DFT results

Calculations on Cu4 Ti1 Zn1 (F-43m, cubic) with r2SCAN meta-GGA yield a net moment of 0.00 μB per formula unit.
With optB88-vdW, we obtain for Al1 Co2 Ni1 (P4/mmm, tetragonal) (remark: other calculations of this phase find no net moment) a net moment of 2.61 μB per formula unit.
Calculations on O12 Tm6 U1 (R-3, rhombohedral) with r2SCAN meta-GGA (remark: 4f moments left out) yield a net moment of 0.00 μB per formula unit.
Calculations on Gd1 O3 Y1 (P3m1, trigonal) with RPBE (remark: other calculations of this phase find no net moment) yield a net moment of 7.0 μB per formula unit.
With r2SCAN meta-GGA, we obtain for Os10 Sc5 Ta3 Zr2 (I4/mmm, tetragonal) a net moment of 0.00 μB per formula unit.
With GGA-PBE, we obtain for marcasite iron ditelluride a net moment of 0.00 μB per formula unit.
With GGA-PBE, we obtain for Ni2 Sc3 Si2 (C2/m, monoclinic) a net moment of 0.00 μB per formula unit.
With r2SCAN meta-GGA, we obtain for Eu1 O4 Os1 (P-1, triclinic) a net moment of 6.0 μB per formula unit.
Calculations on AtO3H (P212121) with r2SCAN+D4 yield a net moment of 0.00 μB per formula unit.
Calculations on perovskite RbMnF3 (Pm-3m) with WC yield a net moment of 0.00 μB per formula unit.
Calculations on SrAl3 (Cmcm) with r2SCAN meta-GGA yield a net moment of 0.00 μB per formula unit.
With GGA-PBE, we obtain for Co1 Si1 Ta1 (Pnma, orthorhombic) a net moment of 0.00 μB per formula unit.
Calculations on antifluorite Li2Se (Fm-3m) with r2SCAN meta-GGA yield a net moment of 0.00 μB per formula unit.
Calculations on Co1 Fe3 (Immm, orthorhombic) with r2SCAN meta-GGA yield a net moment of 9.70 μB per formula unit.
Calculations on Mn6OF11 (Amm2) with r2SCAN+U yield a net moment of 9.0 μB per formula unit.
With r2SCAN meta-GGA, we obtain for Al6 Sc1 Zr1 (Fm-3m, cubic) a net moment of 0.00 μB per formula unit.
Calculations on IrSeCl (P63mc) with r2SCAN+rVV10 yield a net moment of 0.00 μB per formula unit.
With r2SCAN meta-GGA, we obtain for Bi1 Mn2 Na1 O6 (R-3, rhombohedral) a net moment of 0.00 μB per formula unit.
With HISS, we obtain for FeGa (Pm-3m) (remark: doubtful: the run may have ended in a false, metastable or unconverged electronic or spin state) a net moment of 2.48 μB per formula unit.
Calculations on CaPtGe2 (Immm) with r2SCAN meta-GGA yield a net moment of 0.00 μB per formula unit.
Calculations on LiAl(OH)4 (Pm) with r2SCAN+rVV10 yield a net moment of 0.00 μB per formula unit.
With r2SCAN+rVV10, we obtain for Cu5 Sn1 Th1 (Pnma, orthorhombic) a net moment of 0.00 μB per formula unit.
With r2SCAN+rVV10, we obtain for GaTi2Te4 (C2/m) a net moment of 0.00 μB per formula unit.
With r2SCAN meta-GGA, we obtain for Ag3 F8 Np1 (I4/mmm, tetragonal) a net moment of 2.00 μB per formula unit.
With PBEsol+SOC, we obtain for Br1 Cs1 Fe1 I2 (C2/m, monoclinic) (remark: another spin order may be lower) a net moment of 3.99 μB per formula unit.
Calculations on Al1 Co1 Cu1 (P21/m, monoclinic) with r2SCAN meta-GGA (remark: another spin order may be lower) yield a net moment of 1.70 μB per formula unit.
With r2SCAN meta-GGA, we obtain for Cr1 Cu3 (Pm-3m, cubic) (remark: not the ground state) a net moment of 4.37 μB per formula unit.
Calculations on Tl3MnBr5 (C2/m) with r2SCAN+U+rVV10 yield a net moment of 0.00 μB per formula unit.
Calculations on Mg2HgZnS4 (I-42m) with r2SCAN meta-GGA yield a net moment of 0.00 μB per formula unit.
With optB88-vdW, we obtain for O3 Pb1 Ru1 (Pm-3m, cubic) (remark: another spin order may be lower) a net moment of 1.26 μB per formula unit.
With r2SCAN meta-GGA, we obtain for Be2 Cr1 N4 Zn1 (Pc, monoclinic) a net moment of 0.00 μB per formula unit.
With r2SCAN meta-GGA, we obtain for europium diselenide (EuSe2) (I4/mcm, tetragonal) (remark: the magnetic order is undecided) a net moment of 7.00 μB per formula unit.